First-principles data

r2SCAN gives orthorhombic CsAmNb2O7 (No. 26) an energy above the convex hull of 15 meV/atom, a cohesive energy of 6.21 eV per atom, a mass per unit volume of 6.66 g/cm3 and a ΔEf with SOC of -2.976 eV per atom.
r2SCAN gives orthorhombic Ag2Cr3NbS8 (No. 17) an energy above the convex hull of 10 meV/atom, a cohesive energy of 4.17 eV per atom and a mass per unit volume of 4.43 g/cm3.
r²SCAN+rVV10 predicts that monoclinic BaSeS2 (No. 15) has an energy above the convex hull of 90 meV/atom, a cohesive energy of 3.99 eV per atom and a mass per unit volume of 4.20 g/cm3.
r²SCAN+rVV10 gives RbCuWS4 (P21/m) an energy above the convex hull of 31 meV/atom, a cohesive energy of 4.50 eV per atom, a mass per unit volume of 4.31 g/cm3 and a ΔEf with SOC of -0.825 eV per atom.
r²SCAN+rVV10 gives hexagonal K6WAs4 (No. 186) an energy above the convex hull of 0.0 meV/atom, a cohesive energy of 2.94 eV per atom, a mass per unit volume of 3.27 g/cm3 and a ΔEf with SOC of -0.553 eV per atom.
r²SCAN+rVV10 gives RbInAl2Cl8 (R-3) an energy above the convex hull of 9 meV/atom, a cohesive energy of 3.64 eV per atom and a mass per unit volume of 2.58 g/cm3.
r²SCAN+U+rVV10 predicts that monoclinic Fe2PdI8 (No. 12) has an energy above the convex hull of 95 meV/atom, a mass per unit volume of 4.84 g/cm3 and a ΔEf with SOC of -0.208 eV per atom.
r²SCAN+rVV10 gives monoclinic K3BSe3 (No. 15) an energy above the convex hull of 12 meV/atom, a cohesive energy of 3.52 eV per atom and a mass per unit volume of 2.91 g/cm3.
r2SCAN gives rhombohedral NaDySeS (No. 160) (remark: 4f levels left out) an energy above the convex hull of 5 meV/atom and a mass per unit volume of 5.13 g/cm3.
r2SCAN predicts that FeGeOSe (P212121) has an energy above the convex hull of 190 meV/atom, a cohesive energy of 4.18 eV per atom and a mass per unit volume of 5.20 g/cm3.
r²SCAN+U gives rhombohedral Ce3CmZr4O14 (No. 166) an energy above the convex hull of 0.0 meV/atom, a mass per unit volume of 6.74 g/cm3 and a net magnetisation of 10 μB per formula unit.
r²SCAN+rVV10 predicts that trigonal Nb3Br7Cl (No. 156) has an energy above the convex hull of 5 meV/atom, a cohesive energy of 4.09 eV per atom and a mass per unit volume of 5.20 g/cm3.